Crystal	Symmetry	System	Method	Result
MnFeZn4	Immm, #71	strained +2.25% in shear between [100] and [001]	r²SCAN	net moment 1.03 μB/atom
Ti2TaMo2	R-3m, #166	-	r²SCAN	mean Bader charge (Ti) 1.10 e; mean Bader charge (Ta) 0.03 e; mean Bader charge (Mo) -1.12 e
W3Te4	R-3, #148	spin-unpolarized	r²SCAN+rVV10	energy of formation -0.06 eV/atom
Au6Al	R-3, #148	under an applied pressure of 10 GPa	r²SCAN	change in volume -6.396 %
AgMoF6	P-1, #2	-	r²SCAN+U	hole mass (at 12° from [10−1]) 1.7 m_e; hole mass (at 21° from [101]) 3.1 m_e; hole mass (at 3° from the normal to the ac plane) 14 m_e
HfW4Si3C8	P3m1	-1.5% biaxial strain in the (0001) plane	r²SCAN	lattice constant a 3.117 Å; lattice constant c 22.84 Å; density 9.454 g/cm³; mean distance to the nearest neighbour 1.949 Å; shortest distance from C to its first shell of neighbours 1.880 Å; longest distance from C to its first shell of neighbours 2.212 Å
CoNi4Rh4	I4/mmm, #139	-	r²SCAN	energy of formation 0.01 eV/atom
Zr4N	Cmce, #64	-	LDA	computed band gap 0.00 eV